r2SCAN run on cubic Laves phase ZrFe2 finished: mean Zr Bader volume = 14.6 Å^3, mean Fe Bader volume = 15.1 Å^3
r²SCAN+rVV10 run on La3 P1 [Pnma] finished: mean La Bader volume = 29.5 Å^3, mean P Bader volume = 28.7 Å^3
r2SCAN run on Ag5 Am1 Ra2 S6 [C2/m] finished: mean Ag Bader volume = 20.1 Å^3, mean Ra Bader volume = 29.8 Å^3, mean Am Bader volume = 20.4 Å^3, mean S Bader volume = 26.5 Å^3
r2SCAN run on TaV2Mo [P4/mmm] finished: mean Ta Bader volume = 18.6 Å^3, mean V Bader volume = 11.6 Å^3, mean Mo Bader volume = 18.2 Å^3
r²SCAN+rVV10 run on Au1 K1 Np1 Te3 [Cmcm] finished: mean K Bader volume = 21.7 Å^3, mean Au Bader volume = 26.0 Å^3, mean Np Bader volume = 21.7 Å^3, mean Te Bader volume = 40.6 Å^3
r2SCAN run on Cl3 Nd1 O12 [P6_3/m] finished: mean Nd Bader volume = 15.7 Å^3, mean Cl Bader volume = 5.2 Å^3, mean O Bader volume = 15.2 Å^3
r2SCAN run on Fe1 Sn2 Ta6 [P-62m] finished: mean Ta Bader volume = 17.0 Å^3, mean Fe Bader volume = 15.0 Å^3, mean Sn Bader volume = 22.1 Å^3
r2SCAN run on CaPt5As2 [Immm] finished: mean Ca Bader volume = 13.3 Å^3, mean Pt Bader volume = 19.5 Å^3, mean As Bader volume = 15.0 Å^3
r2SCAN run on Au3 Ca2 Ga1 [Cm] finished: mean Ca Bader volume = 13.8 Å^3, mean Au Bader volume = 28.1 Å^3, mean Ga Bader volume = 18.5 Å^3
r2SCAN run on C1 Eu1 I2 N2 Sr1 [Cm] finished: mean Sr Bader volume = 19.8 Å^3, mean Eu Bader volume = 21.8 Å^3, mean C Bader volume = 7.3 Å^3, mean N Bader volume = 18.8 Å^3, mean I Bader volume = 56.3 Å^3
r2SCAN run on Al1 Mg8 Zn2 [Immm] finished: mean Mg Bader volume = 8.8 Å^3, mean Zn Bader volume = 47.3 Å^3, mean Al Bader volume = 58.2 Å^3
r2SCAN run on Au1 Pd2 Sc1 [P4/mmm] finished: mean Sc Bader volume = 9.9 Å^3, mean Pd Bader volume = 17.5 Å^3, mean Au Bader volume = 19.9 Å^3
r2SCAN run on In1 Ir1 Sr4 [C2/c] finished: mean Sr Bader volume = 25.3 Å^3, mean Ir Bader volume = 38.1 Å^3, mean In Bader volume = 71.7 Å^3
r2SCAN run on La2 Pt4 Si3 Sn1 [P-4m2] finished: mean La Bader volume = 20.5 Å^3, mean Pt Bader volume = 23.5 Å^3, mean Sn Bader volume = 17.6 Å^3, mean Si Bader volume = 13.7 Å^3
r²SCAN+rVV10 run on Au3 Ba1 Bi1 [C2/m] finished: mean Ba Bader volume = 26.4 Å^3, mean Au Bader volume = 25.2 Å^3, mean Bi Bader volume = 27.4 Å^3
r2SCAN run on 1T-LiTiS2 finished: mean Li Bader volume = 3.5 Å^3, mean Ti Bader volume = 9.4 Å^3, mean S Bader volume = 25.8 Å^3
r2SCAN run on Ac1 O6 Ra2 Ta1 [C2/m] finished: mean Ra Bader volume = 27.2 Å^3, mean Ac Bader volume = 20.6 Å^3, mean Ta Bader volume = 9.0 Å^3, mean O Bader volume = 14.9 Å^3
r²SCAN+rVV10 run on UTa2OS6Cl6 [P-1] finished: mean U Bader volume = 18.0 Å^3, mean Ta Bader volume = 10.9 Å^3, mean O Bader volume = 12.1 Å^3, mean S Bader volume = 25.8 Å^3, mean Cl Bader volume = 31.0 Å^3
r2SCAN run on SrAg2Au [R3m] finished: mean Sr Bader volume = 20.4 Å^3, mean Ag Bader volume = 24.3 Å^3, mean Au Bader volume = 29.5 Å^3
r²SCAN+rVV10 run on CsNaHgSe2 [Cmme] finished: mean Cs Bader volume = 39.6 Å^3, mean Na Bader volume = 10.0 Å^3, mean Hg Bader volume = 29.6 Å^3, mean Se Bader volume = 41.4 Å^3
r2SCAN run on Ge2 Ir4 Sc1 [P4_2/mnm] finished: mean Sc Bader volume = 11.7 Å^3, mean Ir Bader volume = 18.5 Å^3, mean Ge Bader volume = 13.2 Å^3
r2SCAN run on Ga1 Ni2 Y2 [Cmmm] finished: mean Y Bader volume = 15.8 Å^3, mean Ni Bader volume = 18.4 Å^3, mean Ga Bader volume = 26.3 Å^3
r2SCAN run on NbNiCu [P-6m2] finished: mean Nb Bader volume = 13.6 Å^3, mean Ni Bader volume = 13.2 Å^3, mean Cu Bader volume = 12.7 Å^3
r²SCAN+rVV10 run on La3As2Se [P-3m1] finished: mean La Bader volume = 23.2 Å^3, mean As Bader volume = 35.1 Å^3, mean Se Bader volume = 34.4 Å^3